Computed values

CaPbSSe (space group No. 160)
functional: DFT-PBEsol
volume of the unit cell (hexagonal axes, Z = 3): 307.9 Å³

rhombohedral graphite (carbon) (space group No. 166)
functional: SCAN+rVV10
volume of the unit cell (hexagonal axes, 6 atoms): 52.39 Å³

Bi3SbSeTe5 (space group No. 8)
functional: GFN1-xTB (tight binding)
volume of the unit cell: 585.8 Å³
number of formula units Z: 2
volume per atom: 29.29 Å³

AlB3O6 (aluminum metaborate) (space group No. 2)
functional: DFT (r2SCAN)
volume of the unit cell: 380.0 Å³
number of atoms in the cell: 40
volume per atom: 9.500 Å³

Fe7O12 (space group No. 148)
functional: r²SCAN+U
volume of the unit cell (hexagonal axes): 571.7 Å³
number of formula units Z: 3

AsSb (space group No. 186)
functional: rev-vdW-DF2
volume of the unit cell: 128.7 Å³
number of atoms in the cell: 4

LaLi (space group No. 221)
functional: vdW-DF-C09
volume of the unit cell (2 atoms): 55.31 Å³

PrPm2In3Te6 (space group C2/m)
functional: r²SCAN+rVV10
volume of the unit cell (24 atoms): 833.8 Å³
volume per atom: 34.74 Å³

Pb8MnTi7O24 (space group No. 99)
functional: DFT (r2SCAN)
volume of the unit cell: 514.8 Å³
number of formula units Z: 1

RbCN (space group No. 59)
functional: PET-OMat-S (machine-learned potential)
volume of the unit cell (Z = 2): 162.9 Å³
volume per atom: 27.14 Å³

Ge2S4F (space group No. 63)
functional: r²SCAN+rVV10
volume of the unit cell (28 atoms): 536.5 Å³
volume per atom: 19.16 Å³

Zr4Al (space group No. 87)
functional: DFT-PBEsol
volume of the unit cell (10 atoms): 208.8 Å³
volume per atom: 20.88 Å³

MoRuSi (space group No. 62)
functional: hybrid DFT (HSE06)
volume of the unit cell: 164.8 Å³
number of atoms in the cell: 12
volume per atom: 13.74 Å³

cubic copper nitride
functional: AM05
volume of the unit cell (Z = 1): 53.70 Å³

Ca4CoO5 (space group No. 166)
functional: r²SCAN+U
volume of the unit cell (hexagonal axes): 768.6 Å³
number of atoms in the cell: 60

ZrO2 (zirconia) (space group No. 84)
functional: DFT-PBE
volume of the unit cell: 368.1 Å³
number of formula units Z: 6

Ta2VW3 (space group No. 123)
functional: DFT (r2SCAN)
volume of the unit cell (Z = 1): 96.25 Å³

bcc sodium
functional: DFT (r2SCAN)
volume of the unit cell: 75.33 Å³
number of atoms in the cell: 2
volume per atom: 37.67 Å³

Mo3WTe4Se4 (space group Pm)
functional: HSE06+D3
volume of the unit cell: 270.6 Å³
number of atoms in the cell: 12

Pb2CdS3 (space group No. 71)
functional: AM05
volume of the unit cell (12 atoms): 286.2 Å³

SmRhSi3 (space group No. 107)
functional: DFT (r2SCAN)
volume of the unit cell (10 atoms): 172.3 Å³

TaCrPt14 (space group No. 123)
functional: DFT (r2SCAN)
volume of the unit cell (16 atoms): 244.2 Å³
volume per atom: 15.26 Å³

Pb2SnTiO6 (space group No. 25)
functional: CHGNet 0.3.0 (machine-learned potential)
volume of the unit cell: 151.5 Å³
number of atoms in the cell: 10
volume per atom: 15.15 Å³

HfNbCN (space group No. 160)
functional: HSE12
volume of the unit cell (hexagonal axes, Z = 3): 136.2 Å³